First-principles data

Calculations on TlMnGeSe₃ in P2₁/m with r2SCAN+rVV10 yield a total spin moment per formula unit of 0.00 μB.

With PBEsol, we obtain for Nb₂Co in Fmmm a total spin moment per formula unit of 0.19 μB.